DFT results

Compound, Symmetry, Theory, Result
tetragonal IrAg2Zn5, #139, DFT (r2SCAN), distance between the nearest iridium and zinc atoms 2.64 Å; NN Zn–Zn separation 2.64 Å; distance between the nearest silver and zinc atoms 2.74 Å
tetragonal BaCaZn, #107, DFT (r2SCAN), distance between the nearest calcium and zinc atoms 3.18 Å; distance between the nearest barium and zinc atoms 3.49 Å
Rb2BiF5, Pnma, DFT (r2SCAN), distance between the nearest bismuth and fluorine atoms 2.25 Å; distance between the nearest rubidium and fluorine atoms 2.79 Å
tetragonal BaAu3Ge, #129, DFT (r2SCAN), distance between the nearest gold and germanium atoms 2.54 Å; distance between the nearest barium and gold atoms 3.41 Å
tetragonal Ca2Au3Al4Sn, #115, DFT (r2SCAN), distance between the nearest gold and aluminum atoms 2.47 Å; distance between the nearest aluminum and tin atoms 2.72 Å; distance between the nearest calcium and aluminum atoms 3.31 Å
orthorhombic CaPdZn2Ge, #44, DFT (r2SCAN), distance between the nearest zinc and germanium atoms 2.47 Å; distance between the nearest palladium and germanium atoms 2.50 Å; distance between the nearest calcium and germanium atoms 3.21 Å
orthorhombic Rb3TlSb2, #72, r2SCAN+rVV10, distance between the nearest thallium and antimony atoms 2.99 Å; distance between the nearest rubidium and antimony atoms 3.62 Å
cubic BaMg3Au, #221, DFT (r2SCAN), distance between the nearest magnesium and gold atoms 2.62 Å; distance between the nearest barium and magnesium atoms 3.70 Å
tetragonal La2IrZnC, #123, DFT (r2SCAN), distance between the nearest iridium and carbon atoms 1.93 Å; distance between the nearest lanthanum and carbon atoms 2.69 Å; distance between the nearest lanthanum and zinc atoms 3.31 Å
tetragonal Au2F, #129, DFT (r2SCAN), distance between the nearest gold and fluorine atoms 2.14 Å
La2PtGa3, Pmm2, DFT (r2SCAN), NN Ga–Ga separation 2.50 Å; distance between the nearest platinum and gallium atoms 2.54 Å; distance between the nearest lanthanum and gallium atoms 3.25 Å; distance between the nearest lanthanum and platinum atoms 3.25 Å